With r²SCAN, we obtain for Ba3Ga2Sn2 (No. 71) a CIE L* of 74, an a* (CIELAB colour) of -4, a CIELAB b* (+ yellow, − blue) of 1 and a colour coordinate C* (CIELAB) of 4.
Calculations on Ga2Nb3S6 (No. 155) with r2SCAN+rVV10 yield a CIE L* of 69, an a* (CIELAB colour) of 0.00, a CIELAB b* (+ yellow, − blue) of -1 and a colour coordinate C* (CIELAB) of 1.
Calculations on Cu3Au2 (Immm) with r²SCAN yield a CIE L* of 84, an a* (CIELAB colour) of 1, a CIELAB b* (+ yellow, − blue) of 6 and a colour coordinate C* (CIELAB) of 7.
Calculations on Mg3Ru2CuSn3 (No. 189) with r²SCAN yield a CIE L* of 72, an a* (CIELAB colour) of 3, a CIELAB b* (+ yellow, − blue) of -1 and a colour coordinate C* (CIELAB) of 3.
Calculations on Mg2Cu3Zn (No. 166) with r²SCAN yield a CIE L* of 89, an a* (CIELAB colour) of -2, a CIELAB b* (+ yellow, − blue) of 12 and a colour coordinate C* (CIELAB) of 12.
With r²SCAN, we obtain for ZrSe (Pnma) a CIE L* of 72, an a* (CIELAB colour) of -1, a CIELAB b* (+ yellow, − blue) of 4 and a colour coordinate C* (CIELAB) of 4.
Calculations on HfRu5Al4 (P4/mmm) with r²SCAN yield a CIE L* of 67, an a* (CIELAB colour) of -3, a CIELAB b* (+ yellow, − blue) of -5 and a colour coordinate C* (CIELAB) of 6.
With r²SCAN, we obtain for La2RuB10 (No. 55) a CIE L* of 68, an a* (CIELAB colour) of 1, a CIELAB b* (+ yellow, − blue) of 1 and a colour coordinate C* (CIELAB) of 1.
Calculations on Pd4Au3Zn (No. 139) with r²SCAN yield a CIE L* of 82, an a* (CIELAB colour) of 0.00, a CIELAB b* (+ yellow, − blue) of 5 and a colour coordinate C* (CIELAB) of 5.
Calculations on Y2Ru2Sn (No. 15) with r²SCAN yield a CIE L* of 79, an a* (CIELAB colour) of 2, a CIELAB b* (+ yellow, − blue) of 0.00 and a colour coordinate C* (CIELAB) of 2.
With r²SCAN, we obtain for Mg5Rh2AgIn2 (No. 127) a CIE L* of 85, an a* (CIELAB colour) of 3, a CIELAB b* (+ yellow, − blue) of 5 and a colour coordinate C* (CIELAB) of 6.
Calculations on germanium phosphide (No. 166) with r2SCAN+rVV10 yield a CIE L* of 67, an a* (CIELAB colour) of 0.00, a CIELAB b* (+ yellow, − blue) of -3 and a colour coordinate C* (CIELAB) of 3.
Calculations on La2Ru5Si4 (No. 69) with r²SCAN yield a CIE L* of 75, an a* (CIELAB colour) of -3, a CIELAB b* (+ yellow, − blue) of 6 and a colour coordinate C* (CIELAB) of 7.
Calculations on NbVC (No. 156) with r²SCAN yield a CIE L* of 79, a CIELAB b* (+ yellow, − blue) of 1 and a colour coordinate C* (CIELAB) of 1.
With r²SCAN, we obtain for MoRh2Ir (No. 40) a CIE L* of 85, an a* (CIELAB colour) of 1, a CIELAB b* (+ yellow, − blue) of -3 and a colour coordinate C* (CIELAB) of 3.
With r²SCAN, we obtain for Mn2RuZnN (No. 123) a CIE L* of 78, an a* (CIELAB colour) of 1, a CIELAB b* (+ yellow, − blue) of 8 and a colour coordinate C* (CIELAB) of 8.
Calculations on CaNiIrGa2 (No. 119) with r²SCAN yield a CIE L* of 80, an a* (CIELAB colour) of -3, a CIELAB b* (+ yellow, − blue) of 9 and a colour coordinate C* (CIELAB) of 9.